Calculated properties

crystal  symmetry  method  remark  result
monoclinic Sn2GeSiO8  Pm  PBE  -  unit cell volume 128.3 Å³; number of formula units Z 1
Heusler AlMn2V  Fm-3m  PBE  doubtful  unit cell volume (Z = 4) 196.3 Å³; volume per atom 12.27 Å³